PrInO3 (Pnma), interstitial O, in the growth that favours it most; r2SCAN with HSE06 band edges; E_f(q = +1, EF = E_VBM) 1.93 eV; E_f(q = 0, EF = E_VBM) 2.70 eV; E_f(q = -1, EF = E_VBM) 5.09 eV; E_f(q = -2, EF = E_VBM) 7.27 eV